Simulation summary

Cs2TlAlH6 (Fm-3m) / r2SCAN shifted to the HSE06 gap / long-wavelength limit of the optical refractive index n_∞: 2.26 / electronic part of the relative permittivity (ε_el): 5.12 / optical constant n at 589 nm: 2.53 / direct-transition absorption onset at α = 1 × 10⁴ cm⁻¹: 2.65 eV / computed energy difference ΔE (absorption onset minus band gap): 0.90 eV / direct-transition absorption onset at α = 10 × 10⁴ cm⁻¹: 2.83 eV
Na₂TlYF₈ (Pmmm) / r2SCAN shifted to the HSE06 gap / long-wavelength limit of the optical refractive index n_∞: 1.54 / electronic part of the relative permittivity (ε_el): 2.36 / optical constant n at 589 nm: 1.55 / Δn (long-wavelength limit): 0.021 / optical birefringence at 589 nm: 0.022 / V_d: 49